BrINi (#186)
functional: spin-polarised G₀W₀@HSE06 (with PBE+U's spin-orbit coupling added)
splitting between majority- and minority-spin CBMs (HSE06-based G0W0, SOC included): 0.00 eV
HSE06+G0W0 band gap with spin-orbit coupling: 2.94 eV
energy of the lowest unoccupied d state above the CBM (G0W0 on HSE06, with SOC): 0.00 eV

β-manganese dioxide (#136)
functional: spin-polarised G₀W₀@HSE06 (with PBE+U's spin-orbit coupling added)
splitting between majority- and minority-spin CBMs (HSE06-based G0W0, SOC included): 0.00 eV
HSE06+G0W0 band gap with spin-orbit coupling: 1.70 eV
energy of the lowest unoccupied d state above the CBM (G0W0 on HSE06, with SOC): 0.00 eV